PBE0 gives S on O's site next to Ta on Hf's site in monoclinic HfO2 in P21/c (remark: a level of S_O–Ta_Hf may be missing) a pair binding energy (positive means attraction) for S_O^+2 + Ta_Hf^+1 → (S_O–Ta_Hf)^+3 of -0.44 eV, a pair binding energy (positive means attraction) for S_O^0 + Ta_Hf^+1 → (S_O–Ta_Hf)^+1 of 0.13 eV, a pair binding energy (positive means attraction) for S_O^0 + Ta_Hf^0 → (S_O–Ta_Hf)^0 of 0.38 eV and a pair binding energy (positive means attraction) for S_O^0 + Ta_Hf^-1 → (S_O–Ta_Hf)^-1 of 0.67 eV.